First-principles data

crystal & symmetry & functional & result \\
\hline
La$_{2}$Ni$_{3}$InSi$_{4}$ & P$\bar{4}$m2 & r²SCAN & nearest-neighbour bond length d(Ni–Si) 2.35 Å; nearest-neighbour bond length d(In–Si) 2.60 Å; nearest-neighbour bond length d(La–Si) 3.14 Å \\
Au5InSi & P4/mmm & r²SCAN & nearest-neighbour bond length d(Au–Si) 2.58 Å; first-neighbor distance r(Au–Au) 2.87 Å; nearest-neighbour bond length d(Au–In) 2.95 Å \\